DFT results

According to r2SCAN+rVV10, trigonal Mg2LaP2 [P-3m1, trigonal] has a net magnetic moment per f.u. of 0.00 Bohr magnetons. According to PBE, NaNbF6 [Fm-3m] has a net magnetic moment per f.u. of 0.00 Bohr magnetons. According to PBEsol, orthorhombic Ag4Pt4CoFe3 [Pmm2, orthorhombic] (remark: another spin order may be lower) has a net magnetic moment per f.u. of 12.91 Bohr magnetons. At the r2SCAN level, Ba6RhZn2 [P21/c] shows a net magnetic moment per f.u. of 0.33 Bohr magnetons. At the r2SCAN level, rhombohedral Pb4Zr6C3 [R-3m, rhombohedral] shows a net magnetic moment per f.u. of 0.00 Bohr magnetons. According to PBE+U, Gd3Ag2Al7 [R-3m] has a net magnetic moment per f.u. of 22.26 Bohr magnetons. At the r2SCAN+U level, orthorhombic NbTaMnO6 [P2_12_12, orthorhombic] shows a net magnetic moment per f.u. of 0.00 Bohr magnetons. At the MS2 level, monoclinic Sn2VS2Se4 [C2/m, monoclinic] (remark: another spin order may be lower) shows a net magnetic moment per f.u. of 1.24 Bohr magnetons. At the PW91 level, orthorhombic Ni5CuFe2 [Pmmm, orthorhombic] (remark: another spin order may be lower) shows a net magnetic moment per f.u. of 8.91 Bohr magnetons. According to r2SCAN+U, CaNbWO6 [Pc] has a net magnetic moment per f.u. of 0.00 Bohr magnetons. According to r2SCAN+rVV10, BaCuIn3 [I4mm] has a net magnetic moment per f.u. of 0.00 Bohr magnetons. According to PBEsol+U, ZnLa2VO6 [R-3] (remark: another spin order may be lower) has a net magnetic moment per f.u. of 1.0 Bohr magnetons. At the BEEF-vdW level, rhombohedral AgCo4 [R-3m, rhombohedral] (remark: another spin order may be lower) shows a net magnetic moment per f.u. of 6.63 Bohr magnetons. At the PBE+U level, monoclinic Ag3Mn6O13 [C2/m, monoclinic] (remark: another spin order may be lower) shows a net magnetic moment per f.u. of 19.01 Bohr magnetons. At the r2SCAN level, Li2CaBr4 [C2/m] shows a net magnetic moment per f.u. of 0.00 Bohr magnetons. According to r2SCAN, orthorhombic GaZn23Ni34NaGe5 [Amm2, orthorhombic] has a net magnetic moment per f.u. of 0.00 Bohr magnetons.